{"compound": "triclinic Sr2MnMoO6", "space_group": "P1", "method": "r2SCAN+U", "elastic tensor component C11 [GPa]": 213, "elastic tensor component C12 [GPa]": 92.8, "elastic tensor component C13 [GPa]": 88.7, "elastic tensor component C22 [GPa]": 226, "elastic tensor component C23 [GPa]": 99.8, "elastic tensor component C33 [GPa]": 221}
{"compound": "tetragonal AuZnIn4", "space_group": "P4/mmm", "method": "DFT (r2SCAN)", "elastic tensor component C11 [GPa]": 86.4, "elastic tensor component C12 [GPa]": 41.9, "elastic tensor component C13 [GPa]": 46.2, "elastic tensor component C33 [GPa]": 80.9, "elastic tensor component C44 [GPa]": 23.0, "elastic tensor component C66 [GPa]": 17.4}
{"compound": "orthorhombic MgNiAl", "space_group": "Pnma", "method": "DFT (r2SCAN)", "elastic tensor component C11 [GPa]": 97.4, "elastic tensor component C12 [GPa]": 90.5, "elastic tensor component C13 [GPa]": 71.6, "elastic tensor component C22 [GPa]": 119, "elastic tensor component C23 [GPa]": 92.1, "elastic tensor component C33 [GPa]": 151}
{"compound": "Ca3Fe3N5", "space_group": "P-1", "method": "DFT (r2SCAN)", "elastic tensor component C11 [GPa]": 198, "elastic tensor component C12 [GPa]": 84.3, "elastic tensor component C13 [GPa]": 60.2, "elastic tensor component C22 [GPa]": 163, "elastic tensor component C23 [GPa]": 83.7, "elastic tensor component C33 [GPa]": 181}
{"compound": "monoclinic Ca2Rh2Sn", "space_group": "C2/c", "method": "DFT (r2SCAN)", "elastic tensor component C44 [GPa]": 29.6, "elastic tensor component C55 [GPa]": 33.2, "elastic tensor component C66 [GPa]": 38.6, "elastic tensor component C15 [GPa]": -19.7, "elastic tensor component C25 [GPa]": -2.0, "elastic tensor component C35 [GPa]": -5.6}
{"compound": "Mg4Au3Bi", "space_group": "R-3m", "method": "DFT (r2SCAN)", "elastic tensor component C11 [GPa]": 119, "elastic tensor component C12 [GPa]": 56.6, "elastic tensor component C13 [GPa]": 41.0, "elastic tensor component C33 [GPa]": 79.8, "elastic tensor component C44 [GPa]": 14.6, "elastic tensor component C14 [GPa]": -11.9}
{"compound": "tetragonal ScRu5Ga4", "space_group": "P4/mmm", "method": "DFT (r2SCAN)", "elastic tensor component C11 [GPa]": 304, "elastic tensor component C12 [GPa]": 147, "elastic tensor component C13 [GPa]": 156, "elastic tensor component C33 [GPa]": 297, "elastic tensor component C44 [GPa]": 95.7, "elastic tensor component C66 [GPa]": 108}
{"compound": "TiNiSi-type LaPtSn", "space_group": "Pnma", "method": "DFT (r2SCAN)", "elastic tensor component C11 [GPa]": 142, "elastic tensor component C12 [GPa]": 56.3, "elastic tensor component C13 [GPa]": 70.7, "elastic tensor component C22 [GPa]": 160, "elastic tensor component C23 [GPa]": 97.8, "elastic tensor component C33 [GPa]": 145}
{"compound": "C12H14N2NiO4", "space_group": "C2/c", "method": "r2SCAN+rVV10", "elastic tensor component C44 [GPa]": 20.5, "elastic tensor component C55 [GPa]": 21.5, "elastic tensor component C66 [GPa]": 7.6, "elastic tensor component C15 [GPa]": 13.5, "elastic tensor component C25 [GPa]": 13.7, "elastic tensor component C35 [GPa]": 3.6}
{"compound": "BiO(NO3)", "space_group": "Aem2", "method": "r2SCAN+rVV10 and r2SCAN", "elastic tensor component C44 [GPa]": 15.3, "elastic tensor component C55 [GPa]": 24.8, "elastic tensor component C66 [GPa]": 25.6}
{"compound": "tetragonal ordered Hg0.8Cd0.2Se", "space_group": "I-4m2", "method": "r2SCAN+rVV10", "elastic tensor component C11 [GPa]": 72.9, "elastic tensor component C12 [GPa]": 32.1, "elastic tensor component C13 [GPa]": 48.2, "elastic tensor component C33 [GPa]": 62.4, "elastic tensor component C44 [GPa]": 20.0, "elastic tensor component C66 [GPa]": 6.7}
{"compound": "Ti3MoN4", "space_group": "Pm-3m", "method": "DFT (r2SCAN)", "elastic tensor component C11 [GPa]": 595, "elastic tensor component C12 [GPa]": 170, "elastic tensor component C44 [GPa]": 140}
{"compound": "triclinic C13H18N4S", "space_group": "P-1", "method": "r2SCAN+rVV10", "elastic tensor component C45 [GPa]": 0.3, "elastic tensor component C46 [GPa]": 0.8, "elastic tensor component C56 [GPa]": -0.5}
{"compound": "tetragonal Mg4PtSn3", "space_group": "P4/mmm", "method": "DFT (r2SCAN)", "elastic tensor component C11 [GPa]": 73.9, "elastic tensor component C12 [GPa]": 57.7, "elastic tensor component C13 [GPa]": 45.4, "elastic tensor component C33 [GPa]": 77.5, "elastic tensor component C44 [GPa]": 10.8, "elastic tensor component C66 [GPa]": 16.8}
{"compound": "cubic BaSnB12", "space_group": "Fm-3m", "method": "DFT (r2SCAN)", "elastic tensor component C11 [GPa]": 398, "elastic tensor component C12 [GPa]": 30.6, "elastic tensor component C44 [GPa]": 76.3}
{"compound": "monoclinic RhPt3Ge4", "space_group": "Pm", "method": "DFT (r2SCAN)", "elastic tensor component C44 [GPa]": 84.3, "elastic tensor component C55 [GPa]": 91.1, "elastic tensor component C66 [GPa]": 73.4, "elastic tensor component C15 [GPa]": 0.7, "elastic tensor component C25 [GPa]": -1.2, "elastic tensor component C35 [GPa]": 0.7}